DFT results

crystal  space group  system  theory  remark  result  observed
Ba2Zn2O2TeSe  P3m1  at 300 K  DFT (r2SCAN)  -  lattice thermal conductivity within one 100 nm grain (a) 2.6 W/(m K); lattice thermal conductivity within one 100 nm grain (b) 2.6 W/(m K); lattice thermal conductivity within one 100 nm grain (c) 1.2 W/(m K)  -
Ag2Al13  P-1  -  DFT (r2SCAN)  -  wavelength (dip in reflectance) 600 nm; reflectance (dip in reflectance) 83 %  -
rhombohedral K3Au3Sb2  #166  -  r²SCAN shifted to the HSE06 gap with spin–orbit coupling  -  refractive index at long wavelengths 3.23; electronic permittivity 10.4; refractive index at 589 nm 4.53; birefringence at long wavelengths 0.126; birefringence at 589 nm 0.711; onset of direct absorption at 1 per μm 1.15 eV  -
orthorhombic CaRuZn3  #63  -  DFT (r2SCAN)  -  states at the Fermi level per eV per atom of its element (Ca 3d) 0.34; states at the Fermi level per eV per atom of its element (Ru 4d) 0.84; states at the Fermi level per eV per atom of its element (Zn 3d) 0.011  -
glassy LaO (atomic ratio La:O = 40:60)  -  Au interstitial (Au_i), mean over sites  hybrid DFT (HSE06)  this method failed its lab check; a learned potential made the glass  transition level above valence band (+3/+2) 1.67 eV; transition level below conduction band (+3/+2) 3.07 eV; transition level above valence band (+2/+1) 1.05 eV; transition level below conduction band (+2/+1) 3.68 eV; transition level above valence band (+1/0) 3.46 eV; transition level below conduction band (+1/0) 1.27 eV  -
triclinic Cu4O(PO4)2  #2  -  DFT (r2SCAN)  -  calculated band gap 1.31 eV  -
monoclinic Ag3Po2Cl2  #12  -  r²SCAN+rVV10  -  mean Bader basin volume (Ag) 19.6 Å³; mean Bader basin volume (Po) 35.5 Å³; mean Bader basin volume (Cl) 24.0 Å³  -
rock-salt silver chloride  #225  -  DFT-PBEsol  -  mean electronic relative permittivity 5.471; long-wavelength refractive index (mean over directions) 2.339; birefringence (extraordinary less ordinary index) 0.000  electronic permittivity 4 (table mostly at 300 K), refractive index 2.01 (infrared window material)